Calculated properties

1T-ZrS2 in P-3m1; derived from diffusion Monte Carlo on cohesion (with LDA's fixed nodes, against r2SCAN+rVV10); cohesive-energy reduction from diffusion quantum Monte Carlo: 0.14 eV/atom